With r2SCAN, we obtain for YScPd [Pnma] a CIELAB lightness L* of 75, an a* of 2, a CIELAB b* of 7 and a C* (CIELAB color) of 7.
Calculations on Co2PtTe6 [P-31m] with r2SCAN+rVV10 yield a CIELAB lightness L* of 79, an a* of -4, a CIELAB b* of 2 and a C* (CIELAB color) of 4.
Calculations on Ca2MgNi3Ge4 [P-4m2] with r2SCAN yield a CIELAB lightness L* of 77, an a* of 1, a CIELAB b* of 19 and a C* (CIELAB color) of 19.
Calculations on Ta3NbIn2C2 [P3m1] with r2SCAN yield a CIELAB lightness L* of 73, an a* of 1, a CIELAB b* of -2 and a C* (CIELAB color) of 2.